First-principles data

Crystal & Space group & Theory & Remark & Result \\
\hline
YZr5N6 & C2/m & DFT-r2SCAN & - & net magnetic moment 0.00 μB per formula unit \\
KY2CuS4 & Cmcm & DFT-r2SCAN & - & magnetic moment per formula unit 0.00 μB \\
InGaN2 & Pna21 & r2SCAN+rVV10 & - & total magnetic moment per formula unit 0.00 μB \\
Sr5Tl3 & I4/mcm & DFT-r2SCAN & - & total spin moment 0.00 μB per formula unit \\
TiVCu3Cd3 & P4mm & MS2 & another spin order may be lower & total magnetic moment 2.46 μB/formula unit \\
Ti3OsIr2Ga3 & P-62m & DFT-r2SCAN & - & net moment per formula unit 0.00 μB \\
Na2Ni7O14 & P-1 & r2SCAN+U & the magnetic order is undecided & total magnetic moment per formula unit 0.00 μB \\
FeAl & Pnma & v2-sregTM & another spin order may be lower & total spin moment 2.00 μB/formula unit \\
Mn3CuF8 & P-42m & DFT-PBEsol & another spin order may be lower & net magnetisation per formula unit 4.14 μB \\
CaCu5-type LaCu5 & - & DFT-r2SCAN & - & total magnetic moment per formula unit 0.00 μB \\
PtNi & R-3m & DFT (LDA) & - & total magnetic moment 0.97 μB per formula unit \\
HNiOCl & P63mc & r2SCAN+rVV10 & another spin order may be lower & total magnetic moment per formula unit 2.0 μB \\